Simulation summary

At the r2SCAN+rVV10 level, hexagonal AlN(0001)A on a 4H SiC(0001)B substrate, lattice match 4 shows an interfacial work of separation of 7.23 J/m², a minimum atom–atom distance between film and substrate of 1.89 angstrom and a dipole-induced potential shift at the interface of -0.439 eV.
According to dielectric-dependent PBE0, amorphous Ca0.7Al0.3O1.15 on 4H-SiC (remark: a learned potential made the glass) has a calculated insulator band gap of 5.695 eV.